1. monoclinic Ag11Be2Al11Te24 (space group C2, monoclinic): HSEsol net moment 0.00 μB per atom
2. NaBaAgSiTe4 (space group I-4): r2SCAN net moment 0.00 μB per atom